crystal  symmetry  case  functional  computed electronic band gap [eV]
trigonal Ba<sub>3</sub>CdSb<sub>2</sub>O<sub>9</sub>  P-3m1  -  HSE06  1.94
trigonal Rb<sub>2</sub>LiIrI<sub>6</sub>  P-3m1  at 1 gigapascals  LDA  1.27